Simulation summary

Crystal	Symmetry	Theory	Remark	DFT-RPBE N2 dissociation barrier relative to the adsorbed molecule [eV]	Dissociative chemisorption energy of N2 with fragments on neighbouring sites at the RPBE level [eV]
YCo3B2(11-21) slab	P6/mmm, #191	RPBE	on (11−21), next to B, Co and Y	0.19	-2.50